Calculated properties

Dy₄MgAl₃B₁₆ in #25 | r²SCAN | bulk resistivity at room temperature: 12.2 μΩ cm
KCoZrS₃ in #11 | r²SCAN | hull distance: 0.0 meV/atom | E_coh: 4.80 eV atom⁻¹ | D_calc: 3.53 g/cm^3
PtGe (001) (Pnma)/V₃B₂ (100) (P4/mbm) interface | r²SCAN+rVV10 | ideal work of separation: 4.01 J/m² | shortest film–substrate distance: 2.01 Å | contact potential difference Φ(PtGe) − Φ(V₃B₂): 1.16 eV
Si₂N₂O (110) (Cmc2₁)/BiVO₄ (010) (Pbcn) interface | r²SCAN+rVV10 | ideal work of separation: 2.13 J/m² | shortest film–substrate distance: 1.66 Å | dipole-induced potential shift at the interface: 0.02 eV
C₁₈H₁₀CrN₂O₆ in #2 | r²SCAN+rVV10 | E_form: -0.22 eV atom⁻¹
Sr₂YMnS₅ in #36, 300 K | r²SCAN | median heat-carrier speed in the most thermally conductive direction: 1.9 km/s | κ-weighted median phonon lifetime for transport along the most conductive direction: 4.1 ps
CaLaN in #129 | r²SCAN+rVV10 | net magnetization: 0.057 T | spin polarization P at the Fermi energy: -16 %
Mo₅Cr in #65 | r²SCAN | Mo-4d N(EF) per eV per Mo atom: 0.37 | Cr-3d N(EF) per eV per Cr atom: 0.48